Computed values

Task: estimate the PBE+U result for Ir5Gd2Tb6C12 [C2/m].
Answer: cell volume 765.0 Å³ and number of atoms in the cell 50

Q: What does EAM (force field) give for NiPt2Co [P-1]?
A: The unit cell volume (Z = 1) is 51.15 Å³.

Task: estimate the LDA result for Ga4As2BiP [I-4].
Answer: unit cell volume (Z = 2) 376.1 Å³

Task: estimate the rev-vdW-DF2 result for MoPdTe4 [P-3m1].
Answer: volume of the unit cell 151.9 Å³ and number of formula units Z 1

Q: What does PBE+U give for CrKCs2F7 [P4/mbm]?
A: The unit cell volume (22 atoms) is 447.7 Å³.

Q: What does rev-vdW-DF2 give for 2H-tungsten disulfide [P63/mmc]?
A: The volume of the unit cell is 108.2 Å³, the number of formula units Z is 2 and the volume per atom is 18.03 Å³.

Q: What does PBE give for LuSc3O6 [C2/c]?
A: The volume of the unit cell is 530.8 Å³ and the number of atoms in the cell is 40.

Task: estimate the r2SCAN result for WCr2 [Fd-3m].
Answer: volume of the unit cell (Z = 8) 309.6 Å³ and volume per atom 12.90 Å³

Q: What does WC give for ZrGeSi [C2/c]?
A: The unit cell volume (Z = 4) is 205.6 Å³ and the volume per atom is 17.13 Å³.

Q: What does AM05 give for LiNaSe [F-43m]?
A: The unit cell volume (Z = 4) is 270.5 Å³.

Task: estimate the WC result for Pt3YP [P4mm].
Answer: unit-cell volume (5 atoms) 86.05 Å³

Q: What does PBE+D3(BJ) give for Al2PSb [R3m]?
A: The cell volume V (hexagonal axes) is 292.6 Å³ and the number of formula units Z is 3.